- cubic Sc2Ir6P (Fm-3m): DFT (r2SCAN) formation energy -0.75 eV per atom
- orthorhombic RbMnFeSe3 (C222_1): DFT (r2SCAN) formation energy -0.93 eV per atom
- rhombohedral Rb2CuMo2Br9 (R3m): DFT (r2SCAN) formation energy -1.05 eV per atom
- CV2 (P-3m1): DFT-PBE formation energy -0.52 eV per atom [measured: CV2 (phase not stated): formation enthalpy = -147.5 kJ/mol, or -0.5096 eV/atom (298 K)]
- rhombohedral CaTiO3 (R-3): DFT-PBEsol formation energy -3.23 eV per atom [measured: CaTiO3 (orthorhombic perovskite, Pnma): formation enthalpy = -1660.6 kJ/mol, or -3.4423 eV/atom (298 K)]
- orthorhombic NiSiN2 (I2_12_12_1): DFT (r2SCAN) formation energy -0.61 eV per atom
- ZrV2O6Br2 (P-3): DFT (r2SCAN) formation energy -2.51 eV per atom
- rhombohedral Na4BaSb2 (R-3m): r2SCAN+rVV10 formation energy -0.76 eV per atom
- Mn2Ni4GaSn (R-3m): DFT (r2SCAN) formation energy -0.30 eV per atom
- orthorhombic Si(NH2)N (Pca2_1): r2SCAN+rVV10 formation energy -0.80 eV per atom
- orthorhombic MnF2 (Pnma): r2SCAN+U formation energy -2.94 eV per atom [measured: MnF2 (P42/mnm): formation enthalpy = -189 kcal/mol (298 K)]
- Li3Ni4MnO8 (R-3m): DFT (r2SCAN) formation energy -1.60 eV per atom
- hexagonal BaPtSn (P6_3/mmc): DFT (r2SCAN) formation energy -0.84 eV per atom
- orthorhombic TlHgCl3 (Pnma): r2SCAN+rVV10 formation energy -1.00 eV per atom
- TaVC2 (R3m): optB88-vdW (remark: doubtful: it includes the strain energy of another functional's geometry) formation energy -0.11 eV per atom
- Ag2HgS2 (C2/c): r2SCAN+rVV10 formation energy -0.10 eV per atom
- InBr (Cmcm): DFT (r2SCAN) formation energy -0.77 eV per atom [measured: formation enthalpy = -175.3 kJ/mol (298 K)]
- tetragonal HfPd4Pt4 (I4/mmm): DFT (r2SCAN) formation energy -0.52 eV per atom
- CdI2-type HfSe2: r2SCAN+D4 formation energy -1.55 eV per atom
- defect chalcopyrite HgIn2Se4: DFT-PBE formation energy -0.47 eV per atom
- tetragonal Cs2SnBr2Cl4 (I4/mmm): DFT-PBEsol formation energy -1.53 eV per atom
- Sr2HfMnO6 (P4/mmm): DFT-PBEsol (remark: not the ground state; doubtful: it includes the strain energy of another functional's geometry) formation energy -3.00 eV per atom
- rhombohedral V3Cr2B12 (R-3m): DFT (r2SCAN) formation energy -0.51 eV per atom
- Th3P4-type U3As4: DFT (r2SCAN) formation energy -1.08 eV per atom [measured: formation enthalpy = -720 kJ/mol, or -1.07 eV/atom (298.15 K)]